Computed values

DFT (LDA) predicts that C5H10N2NiO8 (space group P-1) has a unit cell volume of 443.6 Å³ and a number of atoms in the cell of 52.

DFT (r2SCAN) gives LiRbSiO3 (space group Cc) a volume of the conventional unit cell of 330.0 Å³, a number of formula units Z of 4 and a volume per atom of 13.75 Å³.